Calculated properties

crystal & space group & method & result \\
\hline
In4P2AsSb & I-42m & DFT (PBE) & unit cell volume (32 atoms) 946.1 Å³ \\
ScNb2MoC3H & P4/mmm & DFT (PBEsol) & unit cell volume (Z = 1) 85.28 Å³ \\
SrHfO3 (strontium hafnium oxide) & P4mm & PBE0 & unit cell volume (5 atoms) 70.05 Å³; volume per atom 14.01 Å³ \\
SnGeSi4 & Imm2 & PET-OMAD-S (machine-learned potential) & unit cell volume (12 atoms) 270.5 Å³ \\
SrTiO3 (strontium titanium oxide) & P4/mbm & SevenNet-l3i5 (machine-learned potential) & unit cell volume (10 atoms) 122.7 Å³; volume per atom 12.27 Å³ \\
Ga8Te3Se5 & Cm & rVV10 & unit cell volume 891.8 Å³; number of formula units Z 2; volume per atom 27.87 Å³ \\
Li2Ni3O5 & C2/m & r²SCAN+U & unit cell volume (Z = 2) 168.4 Å³ \\
CoMoSe4 & P2/c & DFT (r2SCAN) & unit cell volume 223.1 Å³; number of atoms in the cell 12 \\